{"formula": "CaZrV₂O₇", "sg": "C2", "xc": "r2SCAN+U", "ΔE_f [eV atom⁻¹]": -3.00}
{"formula": "MnPd₅Ga", "sg": "P4/mmm", "xc": "r2SCAN meta-GGA", "ΔE_f [eV atom⁻¹]": -0.42}
{"formula": "Al2Mo3O12", "sg": "P21/c", "xc": "r2SCANh", "ΔE_f [eV atom⁻¹]": -2.44}
{"formula": "Ti₂NbAl₃", "sg": "P-3m1", "xc": "r2SCAN meta-GGA", "remark": "doubtful: it includes the strain energy of another functional's geometry", "ΔE_f [eV atom⁻¹]": -0.31}
{"formula": "Co₈AlB₃", "sg": "P422", "xc": "r2SCAN meta-GGA", "ΔE_f [eV atom⁻¹]": -0.09}
{"formula": "Cs₂Cd₂SSe₂", "sg": "C2/m", "xc": "optB88-vdW", "ΔE_f [eV atom⁻¹]": -1.12}
{"formula": "Ti₃MoWAl", "sg": "I4/mmm", "xc": "r2SCAN meta-GGA", "ΔE_f [eV atom⁻¹]": -0.20}
{"formula": "Sr2IrPdIn4", "sg": "Amm2", "xc": "r2SCAN meta-GGA", "ΔE_f [eV atom⁻¹]": -0.61}